Calculated properties

## Ti-Pd-Pt compound Ti5Pd4Pt (P4/mmm)
r²SCAN results
per-atom electron population of the occupied Ti(3d) states: 2.8
occupied Ti 3d band center relative to the Fermi level: -1.87 eV
per-atom electron population of the occupied Pd(4d) states: 9.2
occupied Pd 4d band center relative to the Fermi level: -3.83 eV
per-atom electron population of the occupied Pt(5d) states: 8.9
occupied Pt 5d band center relative to the Fermi level: -4.26 eV

## Nb7S12 (C2/m)
r2SCAN+rVV10 results
fractional change in magnetic moment per fractional change in volume: 2.57
bulk modulus B: 60.0 GPa

## BaCaOsO6 (barium calcium osmium oxide) (P3)
sX-LDA results
computed band gap: 1.47 eV

## K2ZnSe2 (potassium zinc selenide) (Ibam)
r2SCAN's bands fitted to HSE06's (with spin-orbit coupling) results
HSE06+SOC band gap of the bands used: 3.18 eV

## La-Cu-Al compound LaCuAl2 (Cmcm)
r²SCAN results
mean net atomic charge of La from Bader analysis: 1.40 e
mean net atomic charge of Cu from Bader analysis: -2.01 e
mean net atomic charge of Al from Bader analysis: 0.30 e

## Rb2Ni(H2P2O7)2·2H2O (P-1)
r2SCAN+U results
second-order elastic constant C45: 0.8 GPa
second-order elastic constant C46: 1.1 GPa
second-order elastic constant C56: 1.6 GPa

## NdTl (Pm-3m)
r²SCAN results
density of states at the Fermi level with spin-orbit coupling: 0.61 per eV per atom

## C2H7O8PSr (P21/c)
r2SCAN+rVV10 results
K/μ: 1.93
compressional wave velocity: 5.37 km/s
transverse wave speed cT: 2.97 km/s
average elastic wave velocity vm: 3.31 km/s
Debye temperature TD: 468 K
minimum phonon thermal conductivity: 1.4 W/mK

## amorphous B56C39H5 at 2.531 g/cm³
r2SCAN with HSE06's shift results
remark: a learned potential made the glass; this method failed a lab check: refractive index
refractive index at 633 nm: 3.143

## CoTeSe (P3m1)
r2SCAN+rVV10 results
Vzz(Co): 1.85 ×10²¹ V/m²
Co quadrupolar asymmetry parameter ηQ: 0.00
Co quadrupolar coupling constant CQ (absolute value): 18.8 MHz
highest zero-field quadrupole resonance frequency of the Co nuclei: 4.02 MHz
Vzz(Te): -7.93 ×10²¹ V/m²
Te quadrupolar asymmetry parameter ηQ: 0.00

## GaSb (gallium(III) antimonide), [001]–[110] shear strain: +1.2%
GGA-PBEsol results
strain energy: 0.417 meV/atom
shear stress: 0.429 GPa

## Ti3Sn7O20 (titanium tin oxide) (Cmmm)
r²SCAN results
1D u_rms(Ti) at 0 K: 0.039 Å
1D u_rms(Sn) at 0 K: 0.030 Å
1D u_rms(O) at 0 K: 0.053 Å

## Mg2TiSiN4 (Pmn2_1), biaxially strained by +1% in the (001) plane
GGA-PBEsol results
volume per atom: 11.6 Å^3/atom

## K3BS3 (P21/c)
HSE results
computed band gap: 3.73 eV

## Si0.28125Ge0.71875/Si0.8125Ge0.1875 on Si0.75Ge0.25(001)
HSE06+SOC results
CBO (Si0.8125Ge0.1875 relative to Si0.28125Ge0.71875): -0.272 eV
VBO (Si0.28125Ge0.71875 relative to Si0.8125Ge0.1875): 0.528 eV
computed band gap Eg of Si0.28125Ge0.71875: 0.750 eV
computed band gap Eg of Si0.8125Ge0.1875: 1.007 eV

## AlTiTaO6 (aluminum titanium tantalum oxide) (P4_2nm), (110) surface plane
r²SCAN results
valence band maximum below the vacuum level: 7.84 eV

## AgZrF5 (Immm)
r²SCAN results
remark: has imaginary modes
high-frequency dielectric constant: 2.28
ionic dielectric constant: 7.73
refractive index n: 1.51
double refraction: 0.046
reflectance in the transparent region below the gap: 0.041
electronic polarizability αe: 8.93 Å³ per formula unit

## non-crystalline gallium-antimony-selenium (28 at.% Ga, 12 at.% Sb and 60 at.% Se)
r2SCAN+rVV10 results
remark: a learned potential made the glass
specific heat capacity in the harmonic approximation at 500 K: 0.300 J/(g K)
specific heat capacity in the harmonic approximation at 600 K: 0.302 J/(g K)

## Tl2BaMoCl8 (P2/m)
r2SCAN+U+rVV10 results
convex hull distance ΔE_hull: 113 meV/atom
ρ_calc: 4.28 g/cm³
formation energy per atom including spin-orbit coupling: -1.492 eV per atom

## Ir (P63/mmc)
r²SCAN results
volume-specific absorption cross-section σ_abs/V of a small sphere in H₂O (400–700 nm): 7.0 μm²/μm³
volume-specific absorption cross-section σ_abs/V of a small sphere in H₂O (700–1350 nm): 2.1 μm²/μm³

## YAgGe (yttrium silver germanide) (P6_3/mmc)
HISS results
volume per atom: 21.3 Å^3/atom

## TaAgAl2 (P4/mmm)
r²SCAN results
hyperbolic bandwidth: 0.00 eV
mean imaginary dielectric constant ε₂ due to interband transitions at wavelengths of 800 to 2500 nm: 40

## Rb4MnBr6 (rubidium manganese bromide) (R-3c), 300 K
r2SCAN+U+rVV10 results
50% quantile of the κL-weighted phonon frequency distribution: 25 cm^-1
90% quantile of the κL-weighted phonon frequency distribution: 75 cm^-1

## rhombohedral copper aluminum oxide (01-12) with a cubic cadmium sulfide (110) overlayer
r2SCAN+rVV10 results
interfacial work of separation: 0.808 J/m^2
shortest distance across the interface: 2.57 Å
dipole potential step across the interface: 0.338 eV